Calculated properties

Ag1 Cr2 O8 Rb3 (space group No. 164)
functional: DFT-HSE06
calculated energy gap: 3.90 eV

high-temperature barium metasilicate
functional: DFT-r2SCAN
elastic modulus c44: 20.0 GPa
elastic modulus c55: 29.7 GPa
elastic modulus c66: 47.5 GPa

Sc2MgIr3 (space group Cmmm)
functional: DFT-r2SCAN
theoretical density: 12.00 g/cm^3
energy above the lowest-energy combination of other phases: 0 meV/atom
crystal binding energy relative to isolated atoms: 6.09 eV per atom
electronic DOS g(E_F): 0.31 per eV per atom

tungsten diarsenide (space group No. 12), -0.5% biaxial strain in the (001) plane
functional: optB86b-vdW
density of states within about 0.2 eV of the Fermi energy: 0.372 states/eV per atom